First-principles data

Formula  Symmetry  System  Theory  Remark  Result  observed
LiHg2AlSe4  I-4  -  PBEsol  doubtful  mean electronic dielectric constant ε∞ 7.962; n∞ (orientational average) 2.822  -
Mg2CdTeSe2  Cc  -  the study of doping limits (r2SCAN+rVV10, against HSE06's band edges)  -  VBM-referenced Fermi energy at the hole-doping limit 0.02 eV; E_CBM − E_pin for n-type doping -0.13 eV; larger of the n-type and p-type doping limits 0.02 eV  -
La4Sb2O  I4/mmm  -  r2SCAN+rVV10  -  principal component of the electric field gradient at the antimony site -3.62 ×10²¹ V/m²; asymmetry parameter η of the Sb EFG tensor 0.00; Sb quadrupolar coupling magnitude 47.5 MHz; highest nuclear quadrupole resonance frequency of antimony 14.2 MHz; principal component of the electric field gradient at the oxygen site 6.21 ×10²¹ V/m²; asymmetry parameter η of the O EFG tensor 0.00  -
Mn2Co3Ge  Cmmm  -  r2SCAN  -  n(Ge 4p) per atom summed over filled states 3.2; centroid of the occupied Ge 4p PDOS (EF = 0) -4.49 eV  -
TaSn3S2Se6  P3m1  at 3 gigapascals  r2SCAN+D3(BJ)  -  cell volume per atom 23 A^3/atom  -
NbVIr2O8  Immm  -  LDA  -  DOS near EF (about ±0.4 eV) 0.480 states/eV per atom; largest atomic spin magnetic moment 0.000 μ_B  -
Zr4Ge2CN  P-3m1  -  r2SCAN  -  e-ph resistivity at room temperature (I ∥ ab) 27.82 micro-ohm cm; phonon-induced electrical resistivity in the c direction at room temperature 51.02 micro-ohm cm; dimensionless electron–phonon coupling λel-ph 0.687; electron mean free path at room temperature 4.298 nm  -
C7H7NO2S  P2_1/c  -  r2SCAN+rVV10  -  principal component of the electric field gradient at the nitrogen site -2.41 ×10²¹ V/m²; asymmetry parameter η of the N EFG tensor 0.43; N quadrupolar coupling magnitude 1.19 MHz; highest nuclear quadrupole resonance frequency of nitrogen 1.02 MHz; principal component of the electric field gradient at the sulfur site 16.1 ×10²¹ V/m²; asymmetry parameter η of the S EFG tensor 0.46  -
GeTe (germanium monotelluride)  Pnma  -  AFQMC on cohesion (against r2SCAN+rVV10)  -  AFQMC correction to the cohesive energy -0.12 eV per atom  -
CoAg2Cu  P4/mmm  -  PBEsol  -  magnetic moment 0.4 μ_B/atom  -
NaAg2SbCl8  P-1  -  r2SCAN+rVV10  -  E_above_hull 59 meV/atom; cohesive energy of the solid 2.74 eV per atom; mass per unit volume 3.57 g cm⁻³; ΔHf (incl. SOC) -1.001 eV per atom  -
C14H6K2O18Tb2  P-1  self-localized electron  r2SCAN+rVV10  the carrier may be free  energy gain upon self-trapping 0.95 eV; depth of the level below the bottom of the conduction band 2.05 eV; strain energy of the distorted lattice 1.10 eV  -
CaNi4O8  R-3m  F-for-O substitution (F_O) (site 1 of 2), 1 in every 16 substituted  r2SCAN  -  unit-cell edge length a 5.685 Å; lattice parameter c 16.55 Å; mean dopant-site bond length (CN = 3) 2.078 Å; change in average atomic volume -0.339 %  -
InZr3F15  R-3c  -  r2SCAN  -  E_form -3.8 eV per atom  -
Ta5Hf2  I4/mmm  in the Ta5Nb2 lattice  r2SCAN  -  computed Eg 0.0 eV  -
C12H8O3  P-1  -  r2SCAN+rVV10  -  E_above_hull 227 meV/atom; cohesive energy of the solid 5.43 eV per atom; mass per unit volume 1.56 g cm⁻³  -
Rb3ScCl6  R-3  -  PET-OMat-S (machine-learned potential)  -  stiffness matrix element C44 4.29 GPa; ω_max(Γ) of the simulation cell 266.8 cm^-1; ν_VRH 0.380; polycrystalline longitudinal sound velocity 2.722 km s⁻¹; transverse sound velocity vt of the polycrystalline aggregate 1.197 km s⁻¹; elastic-constant Debye temperature TD 123.6 K  -
Nd4Cu2O7  C2/m  -  r2SCAN  -  effective hole mass along the crystallographic c axis 1.6 mₑ; hole effective mass along the b axis 3.4 mₑ  -
K3Co2Cl2F5  Imm2  -  r2SCAN+U  -  highest spin moment in any atom-centred sphere 2.61 μ_B; energy difference E_non-AM − EAM between the most stable non-altermagnetic and altermagnetic orders -27 meV per magnetic atom  -
Y2Ni4GeAs3  P-4m2  -  r2SCAN  -  E_form -0.8 eV per atom  -
Ga(NO2)(NO3)4  C2  -  r2SCAN+rVV10  -  E_form -0.5 eV per atom  -
AgHf2S4  Fd-3m  -  r2SCAN  -  unscreened Drude plasma energy 2.96 eV; energy of the lowest plasmon mode 19.33 eV; percentage of solar radiation absorbed by an opaque slab 71 %; visible light transmission (VLT) through a 10 nm film 75 %; mean imaginary part of the interband dielectric function from 800 to 2500 nm 1.8  -
CaY2Te4  P2/m  -  r2SCAN+rVV10  -  elastic stiffness constant C11 78.3 GPa; elastic stiffness constant C12 18.6 GPa; elastic stiffness constant C13 24.1 GPa; elastic stiffness constant C22 76.2 GPa; elastic stiffness constant C23 20.6 GPa; elastic stiffness constant C33 54.0 GPa  -
Ba3MnTa4O15  P4/mbm  -  r2SCAN+U  -  magnetic moment 0.0 μ_B/atom  -
LiLaSTe  P3m1  -  LDA (VWN)  -  computed Eg 2.0 eV  -
BiGaO3  P21/c  (001) surface, 3.8 Å film  vdW-DF-C09  -  E_vac − E_CBM 2.5 eV  -
ordered In0.5Ga0.5S  Pnma  temperature: 300  r2SCAN+rVV10  -  κL along c at room temperature (r2SCAN-BTE) 4.96 W m-1 K-1  -
YRh2Sn  I4/mmm  -  MACE-MPA-0 (machine-learned potential)  doubtful: it relaxed to a cell whose proportions differ from the given one's by over 8%  B0 116 GPa  -
cubic nickel monoxide  -  -  r2SCAN+U  -  B/G ratio 1.97; longitudinal acoustic velocity 7.25 km s⁻¹; transverse acoustic velocity 3.99 km s⁻¹; average acoustic velocity 4.44 km s⁻¹; ΘD 633 K; minimum lattice contribution to the thermal conductivity 1.9 W m-1 K-1  longitudinal speed of sound 6.58 km/s (298 K), transverse speed of sound 3.68 km/s (293 K), Debye temperature 595 K (NaCl-type, T -> 0 K)
double perovskite La2MgGeO6  -  -  r2SCAN  -  minimum Ge–O interatomic distance 1.89 Å; minimum Mg–O interatomic distance 2.04 Å; minimum La–O interatomic distance 2.44 Å  -
Li8SnGeO8  Amm2  +1.5% shear strain between [010] and [001]  GW (G₀W₀@r2SCAN)  -  computed Eg 6.0 eV  -
ordered Mg0.2Cd0.8Se  I-4  -  r2SCAN+rVV10  -  mass per unit volume 5.17 g cm⁻³; E_compound − E_competing phases 6 meV/atom; cohesive energy of the solid 2.93 eV per atom  -